Calculated properties

Mg8Sn2Si (C2/m); r²SCAN; energy above the hull (EAH) 146 meV atom⁻¹; E_coh 2.31 eV/atom; total DOS at the Fermi energy 0.29 per eV per atom; band value of the electronic specific heat coefficient 7.5 mJ/(mol K²); crystal density 3.02 g/cc; energy of formation including the spin-orbit interaction -0.052 eV/atom
M-neodymium tantalate (NdTaO4); r²SCAN; vib. entropy (50 K) 9.0 J/(mol K); vib. entropy (100 K) 33.0 J/(mol K); vib. entropy (200 K) 82.8 J/(mol K); vib. entropy (298 K) 124.2 J/(mol K); vib. entropy (600 K) 214.2 J/(mol K); vib. entropy (1000 K) 286.8 J/(mol K)